First-principles data

Task: estimate the SCAN0 result for CsNa2P [R3m].
Answer: theoretical lowest direct bandgap 1.380 eV

Q: What does SCAN give for Ga4AlP3As2 [R3m] (on the lattice of In4AlP3As2)?
A: The theoretical lowest direct bandgap is 0.146 eV.

Q: What does LDA give for Bi2SiO5 [Cmc21] (+3.6% shear strain between [001] and [010])?
A: The theoretical lowest direct bandgap is 2.696 eV.

Task: estimate the DD-RSH-CAM result for spinel CdIn2O4 [Fd-3m] (under biaxial strain of -2.4% in the (111) plane).
Answer: theoretical lowest direct bandgap 3.849 eV